Computed values

With r2SCAN, we obtain for the (0001) MgMnTeO6 surface (P312, trigonal) a r2SCAN-calculated energy of nondissociative adsorption of H2 of -0.18 eV. With r2SCAN+rVV10, we obtain for amorphous indium tin gallium oxide (Sn/(In+Sn+Ga) = 0.36, Ga/(In+Sn+Ga) = 0.23) (remark: a learned potential made the glass) a minimum thermal conductivity κ_min at room temperature from the Cahill model of 0.95 W m-1 K-1, a Cahill minimum lattice thermal conductivity κ_min at high temperature of 1.1 W m-1 K-1, a longitudinal sound velocity of 5.10 km s⁻¹ and a transverse elastic wave velocity of 2.66 km s⁻¹. With HSE06, we obtain for C7H10N2O (Pca21) a calculated band gap of 3.96 eV. With r2SCAN, we obtain for MgZrN2 (R-3m, rhombohedral) a highest LO frequency of the IR-active modes of 676 cm⁻¹. With r2SCAN shifted to the HSE06 gap, we obtain for Ba2La3Cu2CmO10 (Amm2) a refractive index at 589 nm for light polarized along a of 2.15, a real part of the refractive index for E ∥ b at 589 nm of 2.10 and a RI at 589 nm (along c) of 2.13. Calculations on L12 Mn3Rh (Pm-3m, cubic) with r2SCAN yield an average net Bader charge per Mn atom of 0.40 e and an average net Bader charge per Rh atom of -1.20 e. With r2SCAN with spin–orbit coupling, we obtain for hole carriers in Zn(NO3)2·2H2O (P21/c, monoclinic) a Seebeck coefficient at room temperature and a carrier concentration of 1e+18 cm⁻³ of 648 μV K⁻¹, a Seebeck coefficient at room temperature and a carrier concentration of 1e+19 cm⁻³ of 451 μV K⁻¹, a Seebeck coefficient at room temperature and a carrier concentration of 1e+20 cm⁻³ of 258 μV K⁻¹ and a Seebeck coefficient at room temperature and a carrier concentration of 1e+21 cm⁻³ of 99 μV K⁻¹. Experiment gives BeO (P63mc) a cohesive energy of 1183.1 kJ/mol (298 K, standard enthalpy of atomisation) and a density of 3.01 g/cm³ (theoretical density). With r2SCAN, we obtain for wurtzite BeO (P63mc) a convex hull distance ΔE_hull of 0.0 meV per atom, a crystal binding energy relative to isolated atoms of 6.30 eV per atom and a crystal density of 3.03 g/cm3. With r2SCAN+rVV10, we obtain for hexagonal Co(0001)/cubic InP(110) a shortest nearest-neighbour distance across the interface of 2.28 Å and an interface dipole barrier of 0.868 eV. Calculations on NbCuIn2 (P4/mmm) with LDA yield an average volume per atom of 17.0 Å3/atom. Calculations on Y4Ru3Zn (P4/mmm, tetragonal) with r2SCAN yield a calculated band gap of 0.00 eV. Calculations on Mg4SiGeO8 (I-4) with PBEsol yield an average volume per atom of 11.6 Å3/atom. With r2SCAN, we obtain for Ba2InSi (Amm2, orthorhombic) a spontaneous magnetization of 0.043 T and a spin polarization at the Fermi level of -38 %. With LDA+U, we obtain for BaTiP2O8 (P-3m1) an electron band mass of 1.12 mₑ. With r2SCAN, we obtain for AcPt3Zn2 (P6/mmm) a lightness in the CIE L*a*b* color space of 80, a colour parameter a* of 1, a color parameter b* of -1 and a CIELAB chroma C* of 2. With N12, we obtain for Mg2CdHgSe4 (P3m1, trigonal) an electron band mass of 0.08 mₑ. With r2SCAN, we obtain for La3Zr (I4/mmm) an average net Bader charge per La atom of 0.27 e and an average net Bader charge per Zr atom of -0.81 e. Calculations on the (112) surface of ZrVO4 (I41/a) with r2SCAN yield a γ_surf of 1.06 J/m^2. With r2SCAN with HSE06 band edges, we obtain for a WB2/AlN(0001) stack (remark: this method failed its lab check) an n-SBH of 2.81 eV and a p-SBH of 2.79 eV. With PBEsol, we obtain for In2Si2S3O3 (P1, triclinic) a lowest zone-centre optic mode frequency (negative when imaginary) of 58.58 cm⁻¹. With r2SCAN, we obtain for double perovskite La2MgSnO6 (at T = 300 K) a phonon frequency at 50% of cumulative κ_lat (grain size 100 nm) of 63 cm⁻¹ and a phonon frequency at 90% of cumulative κ_lat (grain size 100 nm) of 266 cm⁻¹. Calculations on platinum on the selenium site (site 2 of 2) in 2H ε-GaSe (dopant: Pt, 25%) with HSE06 yield a calculated highest occupied to lowest unoccupied eigenvalue gap of 0.000 eV. Calculations on SrMnPtO6 (P312, trigonal) with r2SCAN yield a mean combined spin moment of each Mn atom and the polarization it induces of 2.35 μB and a mean combined spin moment of each Pt atom and the polarization it induces of 1.32 μB. With r2SCAN, we obtain for RaEu2PdO5 (P4/mbm, tetragonal) a calculated smallest direct band-gap energy E_g,dir of 0.16 eV and a bandgap calculated with spin–orbit coupling (SOC) of 0.10 eV.